Calculated properties

orthorhombic Rb₄NbInP₄ (I222, orthorhombic), temperature: 900, bands: hse06, carriers: holes, doping: 19 | AMSET without the carriers' screening of phonons (r2SCAN's bands fitted to HSE06's, with spin-orbit coupling) | Seebeck coefficient calculated with AMSET at 900 K and a hole concentration of 10¹⁹ cm⁻³ 488 μV K⁻¹ | AMSET power factor S²σ at optimal hole doping at 900 K 2.0 μW/(cm K²) | AMSET best-axis power factor S²σ at optimal hole doping at 900 K 5.6 μW/(cm K²) | p-type power factor anisotropy at 900 K (AMSET, best-axis peak over worst-axis value at the same doping) 33.0 | peak p-type ZT at 900 K with an assumed lattice thermal conductivity 0.17
tetragonal Ag₂BeSiTe₄ (I4̄2m, tetragonal), temperature: 900, bands: hse06, carriers: holes, doping: 19 | AMSET without the carriers' screening of phonons (r2SCAN's bands fitted to HSE06's, with spin-orbit coupling) | Seebeck coefficient calculated with AMSET at 900 K and a hole concentration of 10¹⁹ cm⁻³ 379 μV K⁻¹ | AMSET power factor S²σ at optimal hole doping at 900 K 18.3 μW/(cm K²) | AMSET best-axis power factor S²σ at optimal hole doping at 900 K 22.7 μW/(cm K²) | p-type power factor anisotropy at 900 K (AMSET, best-axis peak over worst-axis value at the same doping) 2.6 | peak p-type ZT at 900 K with an assumed lattice thermal conductivity 0.82